Computed values

| crystal | space group | theory | k²_max (thickness-shear mode) [%] | largest effective transverse piezoelectric coefficient of a clamped film [C m⁻²] | energy harvesting figure of merit in the optimum orientation [GPa] |
|---|---|---|---|---|---|
| Li7SbO6 | R3 | r2SCAN | 6.1 | 0.66 | 5.6 |
| BaSr3Sb2O | I4mm | r2SCAN+rVV10 and r2SCAN | 5.9 | 0.49 | 1.5 |
| tin(II) oxysulfate (Sn2O(SO4)) | P-421c | r2SCAN | 0.9 | 0.18 | 0.22 |
| 3R beta-CuSCN | R3m | r2SCAN | 0.4 | 0.08 | 0.1 |